| crystal | space group | functional | mean interband ε″ (800–2500 nm) |
|---|---|---|---|
| ErMo2Al4 | I4/mmm | DFT-r2SCAN | 32 |
| MgAu5 | No. 189 | DFT-r2SCAN | 34 |
| BaMgAgBi2 | No. 119 | r2SCAN+rVV10 | 12 |
| Sc3Zr3FeSb2 | No. 189 | DFT-r2SCAN | 33 |
| ScAlB3 | No. 63 | DFT-r2SCAN | 14 |
| CaZrAs2 | R3m | DFT-r2SCAN | 15 |
| Gd4BC2Br3 | No. 11 | DFT-r2SCAN | 5.3 |
| Hf6CO | No. 12 | DFT-r2SCAN | 30 |
| Zr6AlC4 | Cmcm | DFT-r2SCAN | 24 |
| CeAm2N3 | No. 71 | DFT-r2SCAN | 18 |
| LuOs2Al10 | No. 63 | DFT-r2SCAN | 30 |
| V6Mo5Sb | No. 71 | DFT-r2SCAN | 62 |